DFT results

[r²SCAN+rVV10] Sc5SbSe5 (C2/m, no. 12): modulus of rigidity = 47 GPa, E = 116 GPa
[HSE06] Sn2Mg6Ge (Immm, no. 71): computed minimum direct energy gap = 0.53 eV, computed band gap with SOC = 0.25 eV, computed spin-orbit-corrected direct band-gap energy = 0.53 eV
[r2SCAN] Ga4PtBa (Cmcm, no. 63): D(EF) = 0.33 per eV per atom
[r²SCAN+rVV10 and r²SCAN] tungstyl chloride (WO2Cl2) (Pmc21, no. 26): strongest IR peak position = 780 cm^-1, intensity of the strongest infrared line = 2015 km/mol, infrared intensity sum = 5284 km/mol, frequency of the highest polar LO mode = 1002 cm^-1